{"formula": "Ga7PAs6", "sg": "R3m", "xc": "GFN1-xTB (tight binding)", "volume of the unit cell (hexagonal axes) [Å³]": 999.2, "number of formula units Z": 3}